DFT results

We ran PBEsol on ZrS2 [Pca21] and found that its unit cell volume is 233.4 Å³, its number of formula units Z is 4 and its volume per atom is 19.45 Å³.
When Sc$_{2}$NiPd [Fm-3m] is calculated with r2SCAN, the unit cell volume (Z = 4) is 268.8 Å³.
When ZnZrNb$_{2}$O$_{8}$ [P2] is calculated with r2SCAN, the unit-cell volume (12 atoms) is 139.9 Å³ and the volume per atom is 11.66 Å³.
We ran PBEsol on GaAlNAs [P3m1] and found that its cell volume V (Z = 1) is 65.93 Å³.